Simulation summary

At the DFT (r2SCAN) level, CrAl3 (space group Pm-3m, No. 221) shows an energy above the convex hull of 35 meV per atom, an E_coh of 3.73 eV atom⁻¹, a DOS at the Fermi level of 0.31 per eV per atom, a γ_bare of 2.92 mJ/(mol K²) and a volumetric mass density of 3.74 g cm⁻³.

According to DFT (r2SCAN), Y3ZrPt12 (space group P4/mmm, No. 123) has an energy above the convex hull of 1 meV per atom, an E_coh of 6.47 eV atom⁻¹, a DOS at the Fermi level of 0.59 per eV per atom, a γ_bare of 22.4 mJ/(mol K²), a volumetric mass density of 16.53 g cm⁻³ and an energy of formation including the spin-orbit interaction of -1.039 eV atom⁻¹.

According to DFT (r2SCAN), ScMgGaSn (space group Pmmm) has an energy above the convex hull of 72 meV per atom, an E_coh of 3.39 eV atom⁻¹, a DOS at the Fermi level of 0.40 per eV per atom, a γ_bare of 3.80 mJ/(mol K²), a volumetric mass density of 5.28 g cm⁻³ and an energy of formation including the spin-orbit interaction of -0.434 eV atom⁻¹.

At the DFT (r2SCAN) level, Zn7In (space group Fm-3m, No. 225) shows an energy above the convex hull of 102 meV per atom, an E_coh of 1.49 eV atom⁻¹, a DOS at the Fermi level of 0.31 per eV per atom, a γ_bare of 5.92 mJ/(mol K²) and a volumetric mass density of 7.51 g cm⁻³.

According to r2SCAN+rVV10, Ra3Nb2S7 (space group I4/mmm, No. 139) has an energy above the convex hull of 18 meV per atom, an E_coh of 5.17 eV atom⁻¹, a DOS at the Fermi level of 0.23 per eV per atom, a γ_bare of 6.4 mJ/(mol K²), a volumetric mass density of 5.91 g cm⁻³ and an energy of formation including the spin-orbit interaction of -1.828 eV atom⁻¹.

At the DFT (r2SCAN) level, Ca2Ni3N2 (space group Cmce) shows an energy above the convex hull of 56 meV per atom, an E_coh of 4.55 eV atom⁻¹, a DOS at the Fermi level of 0.37 per eV per atom, a γ_bare of 6.16 mJ/(mol K²) and a volumetric mass density of 4.37 g cm⁻³.

According to DFT (r2SCAN), Sc6Ga2Al (space group Immm, No. 71) has an energy above the convex hull of 23 meV per atom, an E_coh of 4.18 eV atom⁻¹, a DOS at the Fermi level of 0.52 per eV per atom, a γ_bare of 10.98 mJ/(mol K²) and a volumetric mass density of 3.72 g cm⁻³.

According to DFT (r2SCAN), La2AgC (space group Cmcm, No. 63) has an energy above the convex hull of 45 meV per atom, an E_coh of 4.82 eV atom⁻¹, a DOS at the Fermi level of 0.55 per eV per atom, a γ_bare of 5.20 mJ/(mol K²) and a volumetric mass density of 6.84 g cm⁻³.

According to DFT (r2SCAN), SmNi2B2 (space group C2/c, No. 15) has an energy above the convex hull of 0.0 meV per atom, a DOS at the Fermi level of 0.44 per eV per atom, a γ_bare of 5.20 mJ/(mol K²) and a volumetric mass density of 7.76 g cm⁻³.

According to r2SCAN+rVV10, Nd3Bi7 (space group Immm, No. 71) (remark: 4f levels left out) has an energy above the convex hull of 18 meV per atom, a DOS at the Fermi level of 0.53 per eV per atom, a γ_bare of 12.5 mJ/(mol K²), a volumetric mass density of 9.90 g cm⁻³ and an energy of formation including the spin-orbit interaction of -0.710 eV atom⁻¹.

According to DFT (r2SCAN), Ni12Ga3Si (space group P4/mmm, No. 123) has an energy above the convex hull of 1 meV per atom, an E_coh of 4.63 eV atom⁻¹, a DOS at the Fermi level of 0.59 per eV per atom, a γ_bare of 22.2 mJ/(mol K²) and a volumetric mass density of 8.96 g cm⁻³.

According to r2SCAN+rVV10, Y6BiSb3Te2 (space group C2/m) has an energy above the convex hull of 2 meV per atom, an E_coh of 4.95 eV atom⁻¹, a DOS at the Fermi level of 0.32 per eV per atom, a γ_bare of 8.9 mJ/(mol K²), a volumetric mass density of 6.36 g cm⁻³ and an energy of formation including the spin-orbit interaction of -1.448 eV atom⁻¹.